Simulation summary

[r2SCAN+U+rVV10] Cs2NaCu2Cl6 (space group No. 12): unit cell volume (22 atoms) = 616.7 Å³
[r2SCAN+rVV10] Ru2Re(NH3)10Cl10 (space group No. 12): unit cell volume (106 atoms) = 1154 Å³
[r²SCAN] MnFe14Al (space group No. 65): unit cell volume = 382.4 Å³, number of atoms in the cell = 32, volume per atom = 11.95 Å³
[PBEsol] Mn2Au3Al (space group No. 99): unit cell volume = 95.53 Å³, number of formula units Z = 1
[PET-MAD-S 1.6 (machine-learned potential)] AgInTe2 (space group No. 160): unit cell volume (hexagonal axes) = 409.5 Å³, number of atoms in the cell = 12
[MACE-MPA-0 (machine-learned potential)] CdMg2ZnO4 (space group No. 6): unit cell volume = 106.6 Å³, number of formula units Z = 1
[HSE06] MgTi3Ir2NiIn2 (space group No. 38): unit cell volume = 290.6 Å³, number of atoms in the cell = 18
[r²SCAN] Rb2PdF2Br2 (space group No. 25): unit cell volume = 194.1 Å³, number of formula units Z = 1, volume per atom = 27.72 Å³